First-principles data

| Formula | Symmetry | Theory | Remark | Total spin moment [μB/formula unit] |
|---|---|---|---|---|
| NiPtAl₄ | I4₁/amd | DFT-r2SCAN | - | 0.00 |
| dinickel boride | I4/mcm | DFT-r2SCAN | - | 0.00 |
| CoCu3Al4 | P4/mmm | revTPSS | other calculations of this phase find no net moment | 0.58 |
| In₈Al₈Se₇S₉ | P1̄ | DFT-r2SCAN | - | 0.00 |
| CrFePt2 | Pmmn | DFT-PBEsol | doubtful; another spin order may be lower | 1.06 |
| A15 trichromium silicide | - | r2SCAN+rVV10 | in its own antiferromagnetic order | 0.00 |
| CoPdSb6 | C2/m | r2SCAN+rVV10 | - | 0.34 |
| Ta₂MnRu₅B₂ | P4/mbm | DFT-r2SCAN | - | 2.85 |
| Zr4Zn2S | Fd-3m | DFT-r2SCAN | the magnetic order is undecided | 1.30 |
| Mg₂NiO₃ | P3̄m1 | DFT-r2SCAN | - | 2.00 |
| bismuth triiodide | Cmcm | r2SCAN+rVV10 | - | 0.00 |
| Zr₃AlC₂ MAX phase | P6₃/mmc | DFT-PBE | - | 0.00 |
| Ga₄Se₃S | P3m1 | vdW-DF-cx | - | 0.00 |
| Mo₃Fe₃AlGe | Pm | DFT-PBE | another spin order may be lower | 6.09 |
| V2CoNi2Si4 | P3m1 | DFT (LDA) | another spin order may be lower | 1.28 |
| Li₅Mn₆O₁₂ | P1 | r2SCAN+U | - | 0.00 |
| LaIrBiO₆ | P3̄1c | BLYP | another spin order may be lower | 0.99 |
| TlO(OH) | Pmn2₁ | r2SCAN+rVV10 | - | 0.00 |
| Dy₁₂Ge₂Si₁₀O₄₁ | C2/m | DFT-r2SCAN | 4f moments left out | 0.00 |
| LuCo₄B | P6/mmm | DFT-r2SCAN | the magnetic order is undecided | 4.58 |
| Co2NbGe | Fm-3m | DFT-r2SCAN | - | 2.97 |
| Pb₂CoSbO₆ | Fm3̄m | M06-SX | doubtful: the cells may be in different spin or electronic states, so their differences needn't come from the stated change; another spin order may be lower | 4.0 |
| W₂Se₃S | R3m | r2SCAN+rVV10 | - | 0.00 |
| Co2Pd | P-3m1 | SCAN | - | 3.96 |
| LiMnCrCl6 | R3 | DFT-r2SCAN | - | 2.00 |
| plutonium arsenide | Fm3̄m | r2SCAN+SOC | other calculations of this phase find no net moment | 4.79 |
| W2CrTe4Se2 | P3m1 | r2SCAN+rVV10 | another spin order may be lower | 2.08 |
| LiOH | P42 | DFT-r2SCAN | - | 0.00 |
| Ca₂P₂S₆ | P2₁/c | DFT-r2SCAN | - | 0.00 |
| Cd2TaO3(BO3) | Cmcm | DFT-r2SCAN | - | 0.00 |
| Ba₃PtZrS₆ | C2/c | DFT-r2SCAN | - | 0.00 |
| L12 AlCo₃ | - | DFT-PBE | - | 3.35 |